{"formula": "Zn(NO3)2·2H2O", "sg": "P21/c", "case": "(100) surface, ending in O over H, from the bulk band edges", "xc": "r²SCAN+rVV10", "surface electron affinity χ [eV]": 4.09}